DFT results

crystal, symmetry, theory, remark, result
Cs₄AsO₃, P3̄m1, r2SCAN+rVV10, -, cell volume V 594.6 Å³; number of formula units Z 2
PtCo₆Fe₅, Pmmm, EAM (force field), -, cell volume V (Z = 1) 136.5 Å³
FeRuIr, Amm2, DFT (r2SCAN), -, cell volume V 159.7 Å³; number of formula units Z 4
Ba4OF6, P42/nmc, hybrid DFT (HSE06), -, cell volume V (Z = 2) 474.8 Å³; volume per atom 21.58 Å³
CaSrNCl, P6₃mc, PET-MAD-S 1.6 (machine-learned potential), -, cell volume V (Z = 2) 168.7 Å³
V₄WTa, Cmmm, HSE12s, doubtful: it relaxed to a cell whose proportions differ from the given one's by over 8%, cell volume V 171.8 Å³; number of formula units Z 2
SnCuLaS₃, Cmcm, DFT (r2SCAN), -, cell volume V (Z = 4) 539.8 Å³; volume per atom 22.49 Å³
Mn₃Ge, Pm3̄m, DFT (PBEsol), -, cell volume V 46.39 Å³; number of atoms in the cell 4; volume per atom 11.60 Å³
Cd₂Pb₃Te₅, C2/m, PET-OMAD-S (machine-learned potential), -, cell volume V 612.6 Å³; number of atoms in the cell 20
MoNbAs₂S₄, P2₁/c, DFT (PBEsol), -, cell volume V 597.4 Å³; number of formula units Z 4; volume per atom 18.67 Å³
B2O3, Cc, DFT (r2SCAN), -, cell volume V 439.8 Å³; number of atoms in the cell 60
RuHf₅, P4/mmm, DFT (PBEsol), -, cell volume V (Z = 1) 119.5 Å³; volume per atom 19.92 Å³
AlCr₄Mo, F4̄3m, HSEsol, -, cell volume V 292.0 Å³; number of atoms in the cell 24
α-quartz germanium dioxide, -, LDA+U, -, cell volume V (9 atoms) 116.5 Å³
CuLaGe₃, P2/m, DFT (r2SCAN), -, cell volume V 201.5 Å³; number of formula units Z 2
PtNi₃Sr₂Ge₄, P4̄m2, DFT (r2SCAN), -, cell volume V 177.7 Å³; number of formula units Z 1